{"formula": "chalcopyrite CuGaS2", "sg": "I-42d", "case": "Ga on S's site, in the growth that favours it most", "xc": "r²SCAN with HSE06 band edges", "formation energy with Fermi level at valence band top (charge +2) [eV]": 1.81, "formation energy with Fermi level at valence band top (charge +1) [eV]": 1.31, "formation energy with Fermi level at valence band top (charge 0) [eV]": 2.30, "formation energy with Fermi level at valence band top (charge -1) [eV]": 3.89, "formation energy with Fermi level at valence band top (charge -2) [eV]": 6.29}
{"formula": "Cu2S", "sg": "P43212", "case": "Br on S's site, in the growth that favours it most", "xc": "r²SCAN with HSE06 band edges", "formation energy with Fermi level at valence band top (charge +1) [eV]": 0.63, "formation energy with Fermi level at valence band top (charge 0) [eV]": 2.34}
{"formula": "stannite copper zinc silicon sulfide", "case": "point defect Al_Si, in the growth that favours it most", "xc": "r²SCAN with HSE06 band edges", "formation energy with Fermi level at valence band top (charge 0) [eV]": 1.04, "formation energy with Fermi level at valence band top (charge -1) [eV]": 1.19}
{"formula": "W₂MoSe₆", "sg": "P6̄m2", "case": "point defect V_Se, site 2h at 1/3 2/3 0.41, in the growth that favours it most", "xc": "r²SCAN+rVV10 with HSE06 band edges", "remark": "further charges may be stable", "formation energy with Fermi level at valence band top (charge 0) [eV]": 2.21, "formation energy with Fermi level at valence band top (charge -1) [eV]": 3.51, "formation energy with Fermi level at valence band top (charge -2) [eV]": 5.16}
{"formula": "BaP8", "sg": "P-1", "case": "Se on P's site, site 2i at 0.1 0.38 0.67, in the growth that favours it most", "xc": "r²SCAN with HSE06 band edges", "formation energy with Fermi level at valence band top (charge +1) [eV]": 0.80, "formation energy with Fermi level at valence band top (charge 0) [eV]": 1.67, "formation energy with Fermi level at valence band top (charge -1) [eV]": 2.65}
{"formula": "potassium hydride", "sg": "Fm3̄m", "case": "point defect Liᵢ, in equilibrium with the phases into which the crystal would decompose", "xc": "r²SCAN with HSE06 band edges", "formation energy with Fermi level at valence band top (charge +1) [eV]": -2.15, "formation energy with Fermi level at valence band top (charge 0) [eV]": 2.21}
{"formula": "magnesium diselenite", "sg": "Pbcn", "case": "point defect F_O, site 8d at 0.19 0.21 0.16, in the growth that favours it most", "xc": "r²SCAN with HSE06 band edges", "formation energy with Fermi level at valence band top (charge +1) [eV]": -0.63, "formation energy with Fermi level at valence band top (charge 0) [eV]": 1.51, "formation energy with Fermi level at valence band top (charge -1) [eV]": 4.20}
{"formula": "CaGa2S4", "sg": "Fddd", "case": "Ca on Ga's site, site 32h at 0.09 0.3 0.25, in the growth that favours it most", "xc": "r²SCAN with HSE06 band edges", "remark": "further charges may be stable", "formation energy with Fermi level at valence band top (charge 0) [eV]": 2.31, "formation energy with Fermi level at valence band top (charge -1) [eV]": 3.31}
{"formula": "Zn3WN4", "sg": "Pmn21", "case": "N vacancy, site 2a at 0 0.14 0.62, in equilibrium with the phases into which the crystal would decompose", "xc": "r²SCAN with HSE06 band edges", "remark": "further charges may be stable", "formation energy with Fermi level at valence band top (charge -3) [eV]": 12.45}
{"formula": "chalcopyrite AgAlS2", "sg": "I-42d", "case": "Cr on Al's site, in the growth that favours it most", "xc": "r²SCAN with HSE06 band edges", "formation energy with Fermi level at valence band top (charge +3) [eV]": 1.06, "formation energy with Fermi level at valence band top (charge +1) [eV]": 0.21, "formation energy with Fermi level at valence band top (charge 0) [eV]": 1.26, "formation energy with Fermi level at valence band top (charge -1) [eV]": 3.34, "formation energy with Fermi level at valence band top (charge -2) [eV]": 6.72}
{"formula": "ordered MgSe₀.₂S₀.₈", "sg": "I4/mmm", "case": "point defect Li_Mg, site 2a at 0 0 0, in the growth that favours it most", "xc": "r²SCAN with HSE06 band edges", "remark": "further charges may be stable", "formation energy with Fermi level at valence band top (charge +1) [eV]": 1.35, "formation energy with Fermi level at valence band top (charge 0) [eV]": 0.95, "formation energy with Fermi level at valence band top (charge -1) [eV]": 1.48}
{"formula": "Cu₂ZnIn₂S₅", "sg": "Cm", "case": "point defect Cr_Zn, in the growth that favours it most", "xc": "r²SCAN with HSE06 band edges", "formation energy with Fermi level at valence band top (charge +2) [eV]": 0.67, "formation energy with Fermi level at valence band top (charge +1) [eV]": 0.57, "formation energy with Fermi level at valence band top (charge 0) [eV]": 1.03, "formation energy with Fermi level at valence band top (charge -1) [eV]": 2.36}
{"formula": "SrMg₂As₂", "sg": "P3̄m1", "case": "point defect Asᵢ, in the growth that favours it most", "xc": "r²SCAN+rVV10 with HSE06 band edges", "remark": "further charges may be stable", "formation energy with Fermi level at valence band top (charge +3) [eV]": 1.26, "formation energy with Fermi level at valence band top (charge +2) [eV]": 1.48, "formation energy with Fermi level at valence band top (charge +1) [eV]": 1.89, "formation energy with Fermi level at valence band top (charge 0) [eV]": 2.84, "formation energy with Fermi level at valence band top (charge -1) [eV]": 3.94, "formation energy with Fermi level at valence band top (charge -2) [eV]": 6.15}
{"formula": "strontium metasilicate", "sg": "P1̄", "case": "point defect Li_Sr, site 2i at 0.41 0.77 0.35, in the growth that favours it most", "xc": "r²SCAN with HSE06 band edges", "remark": "further charges may be stable", "formation energy with Fermi level at valence band top (charge 0) [eV]": 1.97, "formation energy with Fermi level at valence band top (charge -1) [eV]": 3.58}
{"formula": "Hg2GeSiAs4", "sg": "I-4", "case": "interstitial H, in the growth that favours it most", "xc": "r²SCAN+rVV10 with HSE06 band edges", "formation energy with Fermi level at valence band top (charge +1) [eV]": 1.04, "formation energy with Fermi level at valence band top (charge 0) [eV]": 1.13}
{"formula": "Ca₂BiO₂(AsO₄)", "sg": "Cmc2₁", "case": "point defect V_As, in the growth that favours it most", "xc": "r²SCAN with HSE06 band edges", "remark": "further charges may be stable", "formation energy with Fermi level at valence band top (charge -5) [eV]": 15.80}